Computed values

At the r2SCAN+rVV10 level, tetragonal ZnBeTe2 in P-4m2 shows a F_vib(50 K) of 36 meV/atom, a F_vib(100 K) of 32 meV/atom, a F_vib(200 K) of 12 meV/atom, a F_vib(298 K) of -18 meV/atom, a F_vib(600 K) of -151 meV/atom and a F_vib(1000 K) of -385 meV/atom. According to r²SCAN, C12A7 electride (Ca6Al7O16) has a F_vib(50 K) of 76 meV/atom, a F_vib(100 K) of 75 meV/atom, a F_vib(200 K) of 67 meV/atom, a F_vib(298 K) of 53 meV/atom, a F_vib(600 K) of -25 meV/atom and a F_vib(1000 K) of -182 meV/atom. According to r2SCAN+rVV10, Bi2Sn4Se7 in C2/m has a F_vib(50 K) of 15 meV/atom, a F_vib(100 K) of 6 meV/atom, a F_vib(200 K) of -26 meV/atom, a F_vib(298 K) of -70 meV/atom, a F_vib(600 K) of -251 meV/atom and a F_vib(1000 K) of -551 meV/atom. According to r²SCAN, SrMn2AsP in I4mm has a F_vib(50 K) of 31 meV/atom, a F_vib(100 K) of 27 meV/atom, a F_vib(200 K) of 7 meV/atom, a F_vib(298 K) of -23 meV/atom, a F_vib(600 K) of -158 meV/atom and a F_vib(1000 K) of -397 meV/atom.